MnRu2Ge in No. 225 by HSEsol → unit cell volume 208.3 Å³, number of formula units Z 4
B4 magnesium sulphide by AM05 → unit cell volume 90.91 Å³, number of atoms in the cell 4, volume per atom 22.73 Å³
Al6ZnSr2 in No. 12 by optPBE-vdW → volume of the unit cell (Z = 2) 399.4 Å³
Ga5NP4 in No. 44 by PBEsol → unit cell volume 361.1 Å³, number of formula units Z 2
Ag3RhCa4 in No. 166 by HSE06 → volume of the conventional unit cell (hexagonal axes) 585.3 Å³, number of formula units Z 3
PaOCl3 in P42/mnm by r2SCAN+rVV10 → unit-cell volume (Z = 4) 525.8 Å³, volume per atom 26.29 Å³
Zr2GeSiO8 in I-4 by LDA → cell volume (24 atoms) 237.5 Å³
NaSi2N3 in Cmc21 by PET-OMat-S (machine-learned potential) → cell volume V 258.8 Å³, number of atoms in the cell 24, volume per atom 10.78 Å³